NiF3 (R-3) by r2SCAN+U -> mean Bader atomic volume of nickel 7.2 Å³, mean Bader atomic volume of fluorine 11.9 Å³